Computed values

Cs₃NaTh₂Te₆ (#12) | r2SCAN+rVV10 | Th NQCC (absolute value) 645 MHz | highest pure quadrupole resonance frequency of thorium 174 MHz